BaLa₄Ti₄O₁₅ (barium lanthanum titanium oxide) in P3c1 by r2SCAN => energy above the convex hull 11 meV per atom, E_coh per atom 6.89 eV/atom, D_calc 6.14 g/cm3